DFT (r2SCAN) predicts that Cr6CN [P-1, no. 2] has a volume scaling exponent of the magnetic moment of 1.95.
r²SCAN+rVV10 predicts that IrSe2F [R3m, no. 160] has a vibrational Helmholtz energy A_vib at 50 K of 37 meV atom⁻¹, a vibrational Helmholtz energy A_vib at 100 K of 33 meV atom⁻¹, a vibrational Helmholtz energy A_vib at 200 K of 16 meV atom⁻¹, a vibrational Helmholtz energy A_vib at 298 K of -12 meV atom⁻¹, a vibrational Helmholtz energy A_vib at 600 K of -139 meV atom⁻¹ and a vibrational Helmholtz energy A_vib at 1000 K of -367 meV atom⁻¹.
DFT (r2SCAN) gives Sr4Mg3Zn2 [C2/m, no. 12] a mean Sr Bader volume of 28.0 Å^3, a mean Mg Bader volume of 31.8 Å^3 and a mean Zn Bader volume of 46.6 Å^3.
DFT (r2SCAN) predicts that MgRh7 [Fm-3m, no. 225] has a shear modulus μ of 131 GPa, a Young's modulus of 333 GPa, a Poisson's ratio of 0.27, a mass per unit volume of 11.2 g/cm^3, a bulk modulus of 242 GPa and an A^U of 0.52.
DFT (PBEsol) predicts that LuPb [I41/amd, no. 141] has a DOS within ~0.2 eV of EF of 0.369 states/eV per atom and an average vF of 5.340 10⁵ m/s.
hybrid DFT (HSE06) predicts that MgZn2MoN4 [I-42m, no. 121] has a computed smallest direct gap of 2.91 eV and a computed Eg (with SOC) of 2.88 eV.
r²SCAN with HSE06 band edges gives an O atom occupying a F lattice site (O_F) in Rb2NaHoF6 [I4/m, no. 87] (reduced coordinates (0, 0, 0.26), position 4e) an emission bandwidth at 300 K for hole capture by a center of charge -1 of 0.80 eV.
DFT (r2SCAN) gives the (111) surface of AcNiC2 [P41] (no spin) a γ_surf of 0.83 J/m^2.